Cu7Ag (space group Cmmm) was studied in r2SCAN, where its average partial charge on copper by Bader partitioning equals 0.02 e and its average partial charge on silver by Bader partitioning equals -0.13 e.

C13H13ClFNO6 (space group P21) was studied in r2SCAN+rVV10, where its average partial charge on carbon by Bader partitioning equals 0.39 e, its average partial charge on hydrogen by Bader partitioning equals 0.09 e, its average partial charge on oxygen by Bader partitioning equals -0.95 e, its average partial charge on nitrogen by Bader partitioning equals 0.44 e, its average partial charge on chlorine by Bader partitioning equals -0.24 e and its average partial charge on fluorine by Bader partitioning equals -0.67 e.

Within r2SCAN, Ta2FeGa3 (space group P63/mmc) is found to have an average partial charge on tantalum by Bader partitioning of 0.70 e, an average partial charge on iron by Bader partitioning of -0.32 e and an average partial charge on gallium by Bader partitioning of -0.36 e.

Within r2SCAN, NiSc6S4 (space group Cmcm) is found to have an average partial charge on nickel by Bader partitioning of -2.52 e, an average partial charge on scandium by Bader partitioning of 1.50 e and an average partial charge on sulfur by Bader partitioning of -1.62 e.